DFT results

crystal & space group & functional & result \\
\hline
Y$_{3}$ScIn$_{2}$N$_{6}$ (yttrium scandium indium nitride) & Pmmm & PBEsol & conventional cell volume (12 atoms) 158.9 Å³ \\
V$_{3}$GaO$_{6}$ (vanadium gallium oxide) & R3 & PBE & cell volume (hexagonal axes, 30 atoms) 629.9 Å³ \\
Zn$_{3}$CdSeS$_{2}$Te & Pmm2 & PBE+D3(BJ) & unit cell volume 191.5 Å³; number of formula units Z 1 \\
Pd7Cu & Fm-3m & WC & volume of the unit cell (Z = 4) 459.0 Å³ \\
Ba$_{2}$Zn$_{3}$Si (barium zinc silicide) & P$\bar{6}$m2 & r2SCAN+SOC & unit cell volume 166.3 Å³; number of atoms in the cell 6; volume per atom 27.71 Å³ \\
Ga$_{2}$Tl$_{2}$S$_{3}$Se & Pm & PET-MAD-S 1.6 (machine-learned potential) & unit cell volume (8 atoms) 194.0 Å³ \\
Ta2CrFe & Pm-3m & r2SCAN & unit cell volume 230.9 Å³; number of formula units Z 4 \\
ordered AlP$_{0.25}$As$_{0.75}$ & Pmm2 & GFN1-xTB (tight binding) & volume of the conventional unit cell (8 atoms) 172.3 Å³ \\
Ru$_{2}$Mo$_{2}$CN & Pm & r2SCAN & unit cell volume (Z = 1) 69.03 Å³ \\
HfZrSnS6 & R3 & r2SCAN+D3(BJ) & volume of the conventional unit cell (hexagonal axes, Z = 3) 619.0 Å³ \\
ZnSnP$_{2}$ (zinc tin phosphide) & R3m & r2SCAN & unit-cell volume (hexagonal axes, 12 atoms) 271.7 Å³ \\
NbC (niobium carbide) & F$\bar{4}$3m & LDA & conventional cell volume (Z = 4) 109.5 Å³ \\
Hf$_{2}$ZrTiO$_{8}$ (hafnium zirconium titanium oxide) & Pmm2 & PBEsol & volume of the conventional unit cell 233.3 Å³; number of formula units Z 1 \\
Ta-Fe-Rh compound TaFe$_{2}$Rh & Fm$\bar{3}$m & r2SCAN & cell volume V 222.9 Å³; number of formula units Z 4 \\
K$_{2}$InTaSe$_{4}$ (potassium indium tantalum selenide) & I$\bar{4}$2m & r2SCAN+rVV10 & cell volume (Z = 2) 487.0 Å³; volume per atom 30.44 Å³ \\
Co2AlSi2 & P-3m1 & PBE & unit cell volume (5 atoms) 61.86 Å³ \\
Ba$_{2}$MgSb$_{2}$ (barium magnesium antimonide) & P$\bar{3}$m1 & LDA & cell volume V 183.0 Å³; number of formula units Z 1 \\
wurtzite BeS & - & r2SCAN & conventional cell volume (Z = 2) 57.80 Å³ \\
Cs-Ba-Bi compound CsBaBi & P4/nmm & PBE & conventional cell volume 338.8 Å³; number of atoms in the cell 6 \\
Y-Cu-Zn compound YCuZn & C2/m & vdW-DF2 & volume of the unit cell (Z = 4) 248.9 Å³; volume per atom 20.75 Å³ \\
La2ScGaO6 & Fm-3m & PBEsol & unit cell volume 490.5 Å³; number of formula units Z 4 \\
BiIn3S4 & Cc & HSE06+D3 & unit-cell volume 776.0 Å³; number of formula units Z 4 \\
Ba$_{3}$Ti$_{2}$SnO$_{9}$ (barium titanium tin oxide) & P4/mmm & PBE & unit-cell volume (Z = 1) 203.1 Å³; volume per atom 13.54 Å³ \\
Y$_{5}$B$_{2}$ (yttrium boride) & Pmm2 & r2SCAN & volume of the conventional unit cell 702.8 Å³; number of formula units Z 4 \\
Bi$_{2}$Te$_{2}$S & R$\bar{3}$m & PBE+D3(BJ) & unit cell volume (hexagonal axes, 15 atoms) 459.2 Å³; volume per atom 30.61 Å³ \\
CsCaInS$_{3}$ (cesium calcium indium sulfide) & Pnma & vdW-DF3-opt2 & volume of the unit cell (24 atoms) 681.1 Å³ \\
Zr-Cu-Al compound Zr$_{6}$CuAl & I4/mmm & r2SCAN & unit cell volume 336.5 Å³; number of formula units Z 2 \\
In2GaNAs2 & I-4m2 & PBE & cell volume V 271.4 Å³; number of atoms in the cell 12; volume per atom 22.62 Å³ \\
ordered ZnTe$_{0.25}$Se$_{0.75}$ & P$\bar{4}$3m & PBEsol & cell volume V 190.1 Å³; number of atoms in the cell 8 \\
HfTiNb$_{2}$Si$_{4}$ (hafnium titanium niobium silicide) & Pm & PBEsol & conventional cell volume (8 atoms) 122.7 Å³; volume per atom 15.34 Å³ \\
AuGaSe$_{2}$ (gold gallium selenide) & Pna2$_{1}$ & PBEsol & conventional cell volume 387.0 Å³; number of formula units Z 4 \\
ZrWN & P3m1 & MACE-MPA-0 (machine-learned potential) & unit-cell volume 41.50 Å³; number of atoms in the cell 3 \\